{"formula": "ErPdBi", "sg": "F-43m", "xc": "DFT-r2SCAN", "cell volume [Å³]": 296.7, "number of formula units Z": 4}
{"formula": "LiHSe", "sg": "#9", "xc": "DFT-PBEsol", "cell volume [Å³]": 210.0, "number of formula units Z": 4}
{"formula": "PdV2S6", "sg": "#12", "xc": "r2SCAN+rVV10", "cell volume (18 atoms) [Å³]": 316.1, "volume per atom [Å³]": 17.56}
{"formula": "ZrTeHI", "sg": "R3m", "xc": "rVV10", "cell volume (hexagonal axes, 12 atoms) [Å³]": 282.2}
{"formula": "Co4HfV3", "sg": "#229", "xc": "DFT-PBEsol", "cell volume [Å³]": 201.2, "number of atoms in the cell": 16, "volume per atom [Å³]": 12.58}
{"formula": "TiRuFeGe", "sg": "#216", "xc": "DFT-r2SCAN", "cell volume (16 atoms) [Å³]": 206.1}
{"formula": "MgIn3", "sg": "Pm-3m", "xc": "PET-OMat-S (machine-learned potential)", "cell volume [Å³]": 101.1, "number of atoms in the cell": 4, "volume per atom [Å³]": 25.28}
{"formula": "Au8In2SnPbSb4", "sg": "Cmmm", "xc": "r2SCAN+SOC", "cell volume [Å³]": 741.3, "number of formula units Z": 2}
{"formula": "Cd2SeTe", "sg": "#59", "xc": "r2SCAN+rVV10", "cell volume [Å³]": 203.4, "number of formula units Z": 2}
{"formula": "Al2MoO6", "sg": "#136", "xc": "r2SCAN+U", "cell volume (18 atoms) [Å³]": 172.6, "volume per atom [Å³]": 9.590}
{"formula": "K2NiF4-type Ca2SiO4", "xc": "vdW-DF-cx", "cell volume [Å³]": 150.1, "number of atoms in the cell": 14}
{"formula": "RuC3O3I2", "sg": "C2/m", "xc": "r2SCAN+rVV10", "cell volume [Å³]": 772.6, "number of formula units Z": 4}